DFT results

According to GGA-PBE, Li2PdGe [F-43m] has a conventional cell volume (Z = 4) of 224.0 Å³. According to GGA-PBE, In2CO [Fd-3m] has a unit cell volume (64 atoms) of 892.7 Å³. At the PET-OMat-S (machine-learned potential) level, SiO2 [P1] shows a cell volume of 210.1 Å³ and a number of atoms in the cell of 12. According to r²SCAN, HfNF [Pmmn] has a volume of the unit cell (6 atoms) of 79.80 Å³. According to r²SCAN, BaMn3Se4 [Cmc2_1] has a unit-cell volume of 4461 Å³, a number of atoms in the cell of 160 and a volume per atom of 27.88 Å³. According to r²SCAN, ZnAu2SiO4 [Pc] has a volume of the conventional unit cell of 225.6 Å³ and a number of formula units Z of 2. At the HISS+SOC level, YGaOSe2 [P4/nmm] shows a unit-cell volume of 192.9 Å³ and a number of formula units Z of 2. According to GGA-PBEsol, In4PAsSb2 [R3m] has a volume of the unit cell (hexagonal axes) of 734.1 Å³, a number of formula units Z of 3 and a volume per atom of 30.59 Å³.